DFT results

Task: estimate the LDA result for the (001) surface of Al$_{8}$Ir$_{2}$Rh in Immm, no. 71 (17.1 Å film) (remark: doubtful: it includes the strain energy of another functional's geometry).
Answer: surface formation energy 2.04 J/m^2